Computed values

formula  symmetry  system  functional  remark  result
Ge₄₃S₃₆Si₂₁ glass  -  -  r²SCAN+rVV10  a learned potential made the glass; this method failed its lab check; its conductivities tend to be low  Allen-Feldman thermal conductivity at 300 K 0.280 W/(m K); thermal diffusivity at 300 K 0.183 mm²/s
Ag1 As1 O3  R-3  n-type carriers  HSE06+SOC  -  Seebeck coefficient at 300 K (doping 1e+18 per cm³) -339 μV/K; Seebeck coefficient at 300 K (doping 1e+19 per cm³) -156 μV/K; Seebeck coefficient at 300 K (doping 1e+20 per cm³) -43 μV/K
La1 Pt1 Sb1  F-43m  -  r2SCAN  -  bulk modulus 92 GPa
Pm-3m TbHg(100) on I-4 ZnGa2S4(100)  -  -  r²SCAN+rVV10  -  shortest distance across 2.64 Å; interface dipole -1.87 eV